Calculated properties

According to vdW-DF, B1 zirconium mononitride has an enthalpy of formation of -2.0 eV/atom. Experimentally, it has a formation enthalpy of -88 kcal/mol (rock-salt, 298 K).
At the r2SCAN+U+rVV10 level, the cesium manganese chloride CsMnCl4 in P4/mmm shows an enthalpy of formation of -1.6 eV/atom.
At the r2SCAN meta-GGA level, intermetallic La2DyAl in P4/mmm shows an enthalpy of formation of -0.2 eV/atom.
According to r2SCAN+rVV10, slaked lime (Ca(OH)2) in R-3m has an enthalpy of formation of -2.0 eV/atom. Experimentally, Ca(OH)2 (P-3m1) has a formation enthalpy of -987 kJ/mol, or -2.05 eV/atom (298 K).